Calculated properties

Within r2SCAN meta-GGA, a (100) slab of In₅P₃Te₃ (space group Pmm2, no. 25) (remark: on the In2PTe2 side of (100), next to In and Te) is found to have a r2SCAN activation energy for H₂ dissociation from the gas phase of 0.549 eV, an Ea(H₂* dissociation, r2SCAN) of 0.62 eV, a transition-state energy ETS for dissociative adsorption of H₂ (r²SCAN) of 0.55 eV and a r2SCAN dissociative adsorption energy of H₂ (adjacent fragments) of 0.28 eV.